[r2SCAN] Au2ScO4 [No. 15]: magnetic moment = 0.00 μB per formula unit
[r2SCAN] TcFeSi [No. 156]: net magnetic moment = 0.00 μB/formula unit
[r2SCANh] Li2TiTeO6 [R3]: magnetic moment = 0.00 μB/formula unit
[r2SCAN] serrabrancaite (MnPO4·H2O): total magnetic moment per formula unit = 0.00 μB
[r2SCAN] Al6As4O15 [No. 15]: total magnetic moment = 0.00 μB/formula unit
[revTPSS] Li2RuBr6 [R-3] (remark: another spin order may be lower): total magnetization = 2.00 μB per formula unit
[HSE06] Pr2NBi [No. 129] (remark: other calculations of this phase find no net moment): total spin moment = 3.99 μB per formula unit
[r2SCAN] Ta3Ge [No. 129]: net moment per formula unit = 0.00 μB
[MS1] CoAl2TeO8 [No. 65] (remark: other calculations of this phase find no net moment): magnetic moment per formula unit = 1.00 μB
[r2SCAN+rVV10] CsNaCuTaTe2Se2 [No. 40]: magnetic moment = 0.00 μB per formula unit
[r2SCAN+rVV10] KPd3Br7 [No. 146]: total spin moment = 0.00 μB per formula unit
[r2SCAN] MnBe3 [No. 194]: magnetic moment = 2.49 μB/formula unit
[r2SCAN] rhombohedral erbium oxide fluoride (remark: 4f moments left out): magnetic moment per formula unit = 0.00 μB
[r2SCAN] Ba3In2O5Cl2 [No. 139]: total spin moment = 0.00 μB/formula unit
[PBEsol] Ba2Pd9Sb3 [No. 15]: net moment per formula unit = 0.00 μB
[r2SCAN] CrAlS3 [No. 36]: total magnetic moment per formula unit = 3.0 μB
[HSE06] Co7Ni2 [No. 162]: magnetic moment = 15.92 μB per formula unit
[r2SCAN+U] LiAc2MoO6 [No. 14]: magnetic moment per formula unit = 1.0 μB
[r2SCAN] Fe4PtAl5 [P4/mmm]: net magnetic moment = 0.00 μB/formula unit
[r2SCAN] Hf2Nb2Ge2C3 [No. 166]: net magnetic moment = 0.00 μB/formula unit
[r2SCAN+rVV10] Na2PdC2 [P-3m1]: net moment = 0.00 μB/formula unit
[r2SCAN] PbCrIO6 [No. 149]: magnetic moment = 0.00 μB per formula unit
[r2SCAN+rVV10] Mg2HgTe3 [No. 36]: total magnetic moment = 0.00 μB/formula unit
[r2SCAN] 24R-carborundum [No. 160]: total magnetic moment per formula unit = 0.00 μB